## tetragonal TiIn intermetallic [#123]
PET-OMAD-S (machine-learned potential) results
conventional cell volume: 36.90 Å³
number of atoms in the cell: 2

## SrPb2Te3 [P-3m1]
HSE06 results
conventional cell volume (6 atoms): 214.6 Å³

## trigonal Hf4Si2CO [#164]
SevenNet-0 (machine-learned potential) results
remark: doubtful: it relaxed to a cell whose proportions differ from the given one's by over 8%
conventional cell volume (8 atoms): 122.8 Å³

## rhombohedral Sc2PtB (scandium platinum boride) [#166]
r2SCAN results
conventional cell volume (hexagonal axes, Z = 3): 205.8 Å³
volume per atom: 17.15 Å³

## rhombohedral NaSc2BiO6 (sodium scandium bismuth oxide) [#146]
r2SCAN results
conventional cell volume (hexagonal axes, 30 atoms): 382.1 Å³

## β-cristobalite silica [#122]
MACE-MPA-0 (machine-learned potential) results
conventional cell volume: 189.5 Å³
number of atoms in the cell: 12

## Sc2PAsO8 [Cmmm]
SevenNet-0 (machine-learned potential) results
conventional cell volume (24 atoms): 246.2 Å³

## La3NiO [Pnma]
r2SCAN results
conventional cell volume (20 atoms): 469.8 Å³

## beta-gallium selenide
PBE+D3(BJ) results
conventional cell volume: 196.3 Å³
number of atoms in the cell: 8
volume per atom: 24.54 Å³

## InTiIrO5 [P212121]
r²SCAN+U results
conventional cell volume (32 atoms): 345.0 Å³

## monoclinic KLiH2Te2 [#6]
PBE results
conventional cell volume: 173.5 Å³
number of formula units Z: 1

## cubic Fe2IrGe (iron iridium germanide) [#216]
r2SCAN results
conventional cell volume (16 atoms): 206.9 Å³